{"formula": "MgPtTe", "sg": "F-43m", "xc": "r2SCAN+rVV10", "shear modulus [GPa]": 29, "Young's modulus [GPa]": 79}
{"formula": "potassium tetrahydridozincate (K2ZnH4)", "sg": "Pnma", "xc": "HSE06", "calculated least direct gap [eV]": 5.30}
{"formula": "chromium(III) arsenite (CrAsO3)", "sg": "Pnma", "xc": "r2SCAN+U", "largest atomic moment [μB]": 2.50, "magnetisation [T]": 0.00, "lead of parallel spins over the best other order [meV per magnetic atom]": -2}
{"formula": "In2Li16S7", "sg": "I4/mmm", "case": "wavelength: 633, thickness: 10", "xc": "r²SCAN", "redness a*": 14, "yellowness b*": 27, "chroma C*": 30, "share of sunlight that a flat surface absorbs [%]": 64, "transmittance of daylight through a film 10 nm thick [%]": 84, "width of the hyperbolic range of photon energy [eV]": 0.95}
{"formula": "KSrGeF7", "sg": "C2", "xc": "r²SCAN", "density [g/cm³]": 3.56, "energy above competing phases [meV/atom]": 34, "cohesive energy [eV/atom]": 4.55}
{"formula": "tetragonal BaTiO3", "sg": "P4mm", "xc": "HSEsol", "calculated band gap [eV]": 3.25, "observed": "band gap 3.2 eV (tetragonal, approximate)"}
{"formula": "B2LiNi3", "sg": "P6_222", "xc": "PBE", "density [g/cm³]": 5.82, "energy above competing phases [meV/atom]": -93, "cohesive energy [eV/atom]": 5.08, "states at Fermi level [per eV per atom]": 0.28}
{"formula": "Cs3Pb2F7", "sg": "Pc", "xc": "HSE06", "calculated least direct gap [eV]": 4.97}
{"formula": "CoCs3F6", "sg": "I4/m", "case": "element: Co", "xc": "PBEsol+U+V (U and V by linear response)", "largest moment of an atom by PBEsol+U+V [μB]": 3.04}
{"formula": "BaFeH8Mg2", "sg": "P-3m1", "xc": "r²SCAN", "density [g/cm³]": 3.37, "energy above competing phases [meV/atom]": -28, "cohesive energy [eV/atom]": 2.84}
{"formula": "Ni5PtZn2", "sg": "I4/mmm", "xc": "r²SCAN", "density [g/cm³]": 10.90, "energy above competing phases [meV/atom]": 59, "cohesive energy [eV/atom]": 4.15, "states at Fermi level [per eV per atom]": 0.62}
{"formula": "Ag3Mg", "sg": "Imma", "xc": "r²SCAN", "density [g/cm³]": 8.23, "energy above competing phases [meV/atom]": 22, "cohesive energy [eV/atom]": 2.69, "states at Fermi level [per eV per atom]": 0.26}
{"formula": "HNO3", "sg": "Cmc21", "xc": "the Bethe-Salpeter equation for an X-ray absorption spectrum (on r2SCAN's bands)", "cross-section at the first peak of the N K edge by the Bethe-Salpeter equation [Mb]": 7.287}
{"formula": "AlCuTi", "sg": "F-43m", "xc": "PBEsol", "lowest optical phonon at the zone centre (negative if imaginary) [cm⁻¹]": 266.8}
{"formula": "CoFe2Ni", "sg": "Pmmm", "case": "(1 1 0) surface plane, 6.2 Å thick", "xc": "PBE", "density of states within about 0.2 eV of the Fermi level [states/eV per atom]": 0.920, "spin polarisation near the Fermi level [%]": -70.59, "largest spin moment on one atom [μB]": 2.867}
{"formula": "AlMgPdSc", "sg": "F-43m", "xc": "PBEsol", "volume [Å³/atom]": 16.7}